Task: estimate the r2SCAN result for tetragonal ZnAu$_2$Pd$_9$ (P4/mmm).
Answer: average imaginary part of the interband relative permittivity (800–2500 nm) 38

Q: What does PBEsol give for tetragonal ScBaSiF (P4/nmm) (-1.5% biaxial strain in the (100) plane)?
A: The elastic strain energy is 2.976 meV per atom and the average in-plane stress (tensile positive) is -1.335 GPa.

Q: What does HSE06 give for monoclinic RuGe$_2$ (C2/m) (+0.5% uniaxial strain along [100]) (remark: doubtful)?
A: The theoretical minimum direct band gap is 0.571 eV.

Task: estimate the r²SCAN+rVV10 result for trigonal SnMg$_2$Br$_6$ (P$\bar{3}$1m).
Answer: ΔE$_{hull}$ 35 meV per atom, cohesive energy of the solid 3.16 eV atom⁻¹, crystal density 4.07 g/cc and formation energy per atom including spin-orbit coupling -1.376 eV atom⁻¹

Q: What does r2SCAN give for rhombohedral Cs$_2$GeTe$_3$O$_{12}$ (R$\bar{3}$m)?
A: The ΔE$_f$ is -1.43 eV atom⁻¹.

Task: estimate the r²SCAN with HSE06 band edges result for the ReSi/Si(110) interface.
Answer: n-type Schottky barrier 0.56 eV and p-type Schottky barrier 0.56 eV

Q: What does HSE06 give for trigonal ordered Cs$_{1.5}$Rb$_{0.5}$KBi (P3m1)?
A: The theoretical E$_g$ is 0.46 eV.

Q: What does r2SCAN give for YZn2Al (Cmcm)?
A: The elastic constant C$_{44}$ is 35.7 GPa, the elastic constant C$_{55}$ is 50.1 GPa and the elastic constant C$_{66}$ is 54.0 GPa.